With r2SCAN, we obtain for cubic IrSc<sub>2</sub>Li (Fm-3m) a density of 6.93 g/cm³, a cohesive energy of 4.88 eV/atom and a states at Fermi level of 0.59 per eV per atom.

With r2SCAN, we obtain for orthorhombic VYB<sub>4</sub> (Cmmm) a density of 5.07 g/cm³, an energy above competing phases of -15 meV/atom, a cohesive energy of 6.36 eV/atom and a states at Fermi level of 0.18 per eV per atom.

With PBE, we obtain for half-Heusler IrNbGe a density of 10.89 g/cm³, an energy above competing phases of -124 meV/atom and a cohesive energy of 6.63 eV/atom.

Calculations on rhombohedral AuLu<sub>2</sub>NaO<sub>4</sub> (R-3m) with r2SCAN yield a density of 9.05 g/cm³, an energy above competing phases of 110 meV/atom and a cohesive energy of 5.74 eV/atom.

Calculations on rhombohedral Mn<sub>4</sub>NiO<sub>8</sub> (R-3m) with r2SCAN+rVV10 yield a density of 4.74 g/cm³, an energy above competing phases of 87 meV/atom and a cohesive energy of 5.10 eV/atom.

In experiments on Ag2GeS3 (Cmc21), the density is 4.82 g/cm³ (orthorhombic, experimental). Calculations on orthorhombic Ag<sub>2</sub>GeS<sub>3</sub> (Cmc2<sub>1</sub>) with r2SCAN yield a density of 4.76 g/cm³, an energy above competing phases of -4 meV/atom and a cohesive energy of 3.38 eV/atom.

Calculations on ThHfBr8 (I-4m2, tetragonal) with r2SCAN+rVV10 yield a density of 5.90 g/cm³, an energy above competing phases of 98 meV/atom and a cohesive energy of 4.17 eV/atom.

With r2SCAN, we obtain for tetragonal Cd<sub>2</sub>SrAs<sub>2</sub> (I4/mmm) a density of 6.08 g/cm³ and a cohesive energy of 2.58 eV/atom.

With r2SCAN, we obtain for orthorhombic CdIr<sub>2</sub>Y<sub>2</sub> (Immm) a density of 10.49 g/cm³, an energy above competing phases of -34 meV/atom, a cohesive energy of 5.47 eV/atom and a states at Fermi level of 0.60 per eV per atom.

With r2SCAN+rVV10, we obtain for LiMgPS4 (I-4) a density of 2.02 g/cm³, an energy above competing phases of 36 meV/atom and a cohesive energy of 3.73 eV/atom.

Measurements on BiVO4 (I41/amd) find a density of 6.25 g/cm³ (dreyerite, X-ray). With PBE, we obtain for tetragonal zircon BiVO4 (I41/amd) a density of 6.07 g/cm³, an energy above competing phases of -66 meV/atom and a cohesive energy of 5.38 eV/atom.

Experiment gives CuAlO2 (R-3m) a density of 5.104 g/cm³ (rhombohedral, X-ray). Calculations on delafossite CuAlO2 (R-3m) with r2SCAN yield a density of 5.14 g/cm³, an energy above competing phases of -29 meV/atom and a cohesive energy of 5.58 eV/atom.